Calculated properties

compound & space group & theory & result \\
\hline
CsKAgSbCl6 & P4/nmm, No. 129 & PET-MAD-S 1.6 (machine-learned potential) & conventional cell volume 602.7 Å³; number of formula units Z 2 \\
Gd3Fe5O12 garnet & - & r2SCAN+U & volume of the conventional unit cell 1944 Å³; number of atoms in the cell 160 \\